Crystal; Space group; Functional; Largest altermagnetic band splitting [eV]; avg. altermagnetic splitting ΔE_avg [eV]; E(lowest non-altermagnetic order) − E(lowest altermagnetic order) [meV per magnetic atom]
monoclinic NiFeHTeO6; P2_1, #4; r2SCAN+U; 0.21; 0.037; 5.2